formula & space group & functional & remark & result \\
\hline
HfZrSeS5 & Pm & r²SCAN+rVV10 & - & largest phonon frequency in the Brillouin zone 537 1/cm; highest LO phonon frequency at Γ 531 1/cm; mean vibrational frequency 221 1/cm; Θ$_{D}$ from the first moment of the phonon DOS 424 K; largest phonon DOS gap 81 1/cm; zero-point energy (ZPE) 41.1 meV per atom \\
La$_{2}$ZnSe$_{4}$ & Fd-3m & r²SCAN+rVV10 & - & largest phonon frequency in the Brillouin zone 216 1/cm; highest LO phonon frequency at Γ 216 1/cm; mean vibrational frequency 117 1/cm; Θ$_{D}$ from the first moment of the phonon DOS 225 K; largest phonon DOS gap 0 1/cm; zero-point energy (ZPE) 21.8 meV per atom \\
TaN & P-62m & r²SCAN & - & largest phonon frequency in the Brillouin zone 712 1/cm; mean vibrational frequency 400 1/cm; Θ$_{D}$ from the first moment of the phonon DOS 767 K; largest phonon DOS gap 305 1/cm; zero-point energy (ZPE) 74.4 meV per atom; specific heat c$_{v}$ at 298 K 0.183 J g⁻¹ K⁻¹ \\
Tl$_{2}$C$_{2}$O$_{4}$ & P2$_{1}$/c & r²SCAN+rVV10 & - & largest phonon frequency in the Brillouin zone 1645 1/cm; highest LO phonon frequency at Γ 1645 1/cm; mean vibrational frequency 484 1/cm; Θ$_{D}$ from the first moment of the phonon DOS 928 K; largest phonon DOS gap 440 1/cm; zero-point energy (ZPE) 89.9 meV per atom \\
pyrochlore Dy$_{2}$Sn$_{2}$O$_{7}$ & - & r²SCAN & - & largest phonon frequency in the Brillouin zone 769 1/cm; mean vibrational frequency 344 1/cm; Θ$_{D}$ from the first moment of the phonon DOS 659 K; largest phonon DOS gap 21 1/cm; zero-point energy (ZPE) 63.9 meV per atom; specific heat c$_{v}$ at 298 K 0.316 J g⁻¹ K⁻¹ \\
KPrF4 & Pnma & r²SCAN & - & largest phonon frequency in the Brillouin zone 428 1/cm; highest LO phonon frequency at Γ 428 1/cm; mean vibrational frequency 226 1/cm; Θ$_{D}$ from the first moment of the phonon DOS 433 K; largest phonon DOS gap 0 1/cm; zero-point energy (ZPE) 42.0 meV per atom \\
YRu$_{2}$Si$_{2}$ & I4/mmm & r²SCAN & - & largest phonon frequency in the Brillouin zone 400 1/cm; mean vibrational frequency 242 1/cm; Θ$_{D}$ from the first moment of the phonon DOS 463 K; largest phonon DOS gap 93 1/cm; zero-point energy (ZPE) 44.9 meV per atom; specific heat c$_{v}$ at 298 K 0.315 J g⁻¹ K⁻¹ \\
In$_{2}$Sn$_{2}$S$_{5}$ & C2/m & r²SCAN+rVV10 & may be too low, without LO-TO splitting & largest phonon frequency in the Brillouin zone 359 1/cm \\